K2TiSi6O15 (space group P-1) was studied in r2SCAN, where its r2SCAN gap without the coupling equals 3.89 eV.

NiIn2 (space group Fm-3m) was studied in PBEsol, where its lowest optical phonon at the zone centre (negative if imaginary) equals 140.0 cm⁻¹, its electron-phonon coupling constant λ equals 0.251 and its electrons' mean free path at 300 K equals 18.60 nm.

C₁₆H₂₀BrN (space group P2₁) was studied in HSE06, where its calculated least direct gap equals 4.49 eV and its calculated band gap with spin-orbit coupling equals 4.47 eV.

Ta₄Nb₂Mo (space group P-1) was studied in r2SCAN (remark: metallic, and in good metals electrons carry most of the heat), where its bulk over shear modulus equals 3.79, its longitudinal sound speed equals 4.49 km/s, its transverse sound speed equals 1.99 km/s, its mean sound speed equals 2.24 km/s, its Debye temperature equals 256 K and its minimum lattice thermal conductivity equals 0.70 W/(m K).

IrTe₂ (space group C2/m) was studied in r2SCAN, where its phonon energy below which half of the resistivity at 77 K lies equals 12 meV.

Within r2SCAN, YCoNi (space group P-6m2) is found to have an interband ε2 (3 eV) of 15 and an interband ε2 (5 eV) of 4.9.

kappa-phase Zr₉Mo₄Fe was studied in r2SCAN, where its energy of formation equals -0.04 eV per atom.

Within HSE06 + spin-orbit coupling, MgPd₂PtO₆ (space group Cmmm) is found to have a undoped carriers of each sign (300 K) of 2.8e+16 per cm³, a undoped carriers of each sign (600 K) of 4.5e+18 per cm³ and a undoped carriers of each sign (900 K) of 3.6e+19 per cm³.

Within r2SCAN, Ca₃Ga₂ (space group C2/c) is found to have a volume of 27.1 Å³ per atom.

CrMoB (space group P4/mbm) (1/1 superlattice) was studied in r2SCAN+rVV10, where its energy of formation equals -0.27 eV per atom.

Within r2SCAN, Sr₃VO₆ (space group Cmc2₁) is found to have a volume of 16.7 Å³ per atom.

Ta₆Ag₃Au (space group Amm2) was studied in optB88-vdW, where its density of states within about 0.4 eV of the Fermi level equals 0.598 states/eV per atom.

SrCuAl (space group P4/nmm) was studied in r2SCAN, where its reflectance (450 nm) equals 57 %, its reflectance (550 nm) equals 66 %, its reflectance (633 nm) equals 70 % and its reflectance (650 nm) equals 69 %.

Within CAM-B3LYP+SOC, LaBiSc2O6 (space group R3) is found to have a lowest optical phonon at the zone centre (negative if imaginary) of 70.99 cm⁻¹.

Li₂TaO₃ (space group Fddd) was studied in r2SCAN, where its hole mass (along a) equals 1.8 m_e, its hole mass (along c) equals 1.8 m_e and its hole mass (along b) equals 6.5 m_e.

Neutral interstitial barium in Ba₂Au₃Sn₄Bi (space group P-4m2) (30-atom simulation cell) was studied in HSE06, where its density of states within about 0.4 eV of the Fermi level equals 0.330 states/eV per atom.

Within r2SCAN, Sr(OH)₂ (space group Pnma) is found to have an energy of formation of -1.97 eV per atom. When it is measured, the formation enthalpy is -228.7 kcal/mol (298 K).

BaYF6 (space group P-1) was studied in r2SCAN + spin-orbit coupling, where its valence spin splitting equals 0.00 meV, its valence spin splitting coefficient α equals 0.00 eV Å, its conduction spin splitting equals 0.00 meV and its conduction spin splitting coefficient α equals 0.00 eV Å.

Sr₂CoZrO₆ (space group Fm-3m) was studied in r2SCAN+U shifted to the HSE06 gap, where its direct absorption at 589 nm equals 0.00 per μm and its efficiency of an ideal solar cell 0.5 μm thick by direct absorption equals 7.0 %.

Fm-3m Cu(111) on Pnma Ca2Si(100), fit 2 was studied in r2SCAN+rVV10 (remark: this method failed a lab check: work of separation), where its work of separation equals 1.34 J/m².

Within r2SCAN, GdNbSiN₄ (space group Pna2₁) (remark: the magnetic order is undecided) is found to have a largest atomic moment of 6.89 μB, a magnetisation of 0.81 T and a lead of parallel spins over the best other order of 0.0 meV per magnetic atom.

the (0 1 0) beta-Sr₂GeN₂ surface (Sr-terminated, with N beneath) was studied in r2SCAN, where its work function equals 1.32 eV.

Sc₂S₃ (space group Fddd) (uniaxial [001] strain of +1.6%) was studied in HSE06, where its longest distance from Sc to its first shell of neighbours equals 2.634 Å and its mean transverse strain equals -0.360 %.

Within r2SCAN, Ca₂ZnIrO₆ (space group C2/m) is found to have a calculated band gap of 0.60 eV.